crystal	space group	case	functional	remark	result
P4/mmm TiAl (110) on top of Pm-3m SrTiO3 (100)	-	-	r2SCAN+rVV10	-	shortest interatomic distance across the interface 2.01 Å; potential step due to the interface dipole 0.18 eV
Cs3Sm2TbS6	C2/m	-	r2SCAN+rVV10	-	effective mass of holes in the b direction 0.73 m0; hole eff. mass (a direction) 0.73 m0; hole effective mass perpendicular to the ab plane 4.5 m0
PdCuZn2	P4/mmm	-	r2SCAN	-	electronic density of states at the Fermi level N(E_F) 0.34 per eV per atom
Sr3Tc2O7	I4/mmm	-	HSE06	-	theoretical energy band gap 2.96 eV
Fm-3m Al (111) on top of P63/mcm Y5Ge3 (0001)	-	-	r2SCAN+rVV10	-	work of separation (WoS) 1.96 J m-2; shortest interatomic distance across the interface 2.58 Å; Φ(Al) − Φ(Y5Ge3) 1.68 eV
Bi4As2Se3	P-3m1	-3% axial strain along [1-100] at fixed cross-section	rVV10	doubtful: the gap is so narrow that the bands may be crossed or inverted	theoretical E_g (direct) 0.025 eV
ZnCoF5	C2/c	-	HSE06	-	theoretical E_g (direct) 3.91 eV
AgIn5Sn	C2/c	-	r2SCAN	-	heat of formation 0.05 eV/atom
Mg2NbPb	C2/m	-	LDA	-	cell volume per atom 19.6 Å3/atom
ML Bi2Se3/RuO2 (110) interface	-	-	r2SCAN+rVV10	-	unrelaxed work of adhesion 0.393 J m-2; interlayer spacing at the contact 2.192 Å; contact work function 5.472 eV; vacuum level shift on adding the 2D layer -0.110 eV
YPt3P	P4mm	-	r2SCAN	-	Y 4d PDOS at E_F (states/eV/Y atom) 0.33; Pt 5d PDOS at E_F (states/eV/Pt atom) 0.28; P 3p PDOS at E_F (states/eV/P atom) 0.37
Ag2Ga2Se3S	C2	-	r2SCAN	-	largest component of the Pockels tensor 4.31 pm/V; maximum electro-optic figure of merit n³r 86.1 pm/V; maximum n³r/ε with ε along the applied field 8.26 pm/V